{"formula": "cubic Rb2YPuO6", "sg": "#225", "xc": "r2SCAN+U", "highest NQR line (O) [MHz]": 0.972}
{"formula": "Cs2LiYBr6", "sg": "Fm-3m", "xc": "r2SCAN+rVV10", "highest NQR line (Br) [MHz]": 37.4}
{"formula": "cubic Ba2FeCmO6", "sg": "#225", "xc": "r2SCAN+U", "highest NQR line (O) [MHz]": 1.50}
{"formula": "Sr2ZrSnO6", "sg": "Fm-3m", "xc": "r2SCAN", "highest NQR line (O) [MHz]": 0.626}
{"formula": "cubic LiCaIrH6", "sg": "#216", "xc": "r2SCAN", "highest NQR line (H) [MHz]": 0.065}
{"formula": "cubic LiIrCdH6", "sg": "#216", "xc": "r2SCAN", "highest NQR line (H) [MHz]": 0.066}
{"formula": "cubic Ba2ZrIrO6", "sg": "#225", "xc": "r2SCAN", "highest NQR line (O) [MHz]": 1.40}
{"formula": "trigonal YMg2As2", "sg": "#164", "xc": "r2SCAN", "highest NQR line (As) [MHz]": 0.466}